First-principles data

According to r2SCAN with HSE06 band edges, FeCo2Al on a Ge(100) substrate (remark: this method failed its lab check) has an n-SBH of 0.64 eV and a p-SBH of 0.01 eV.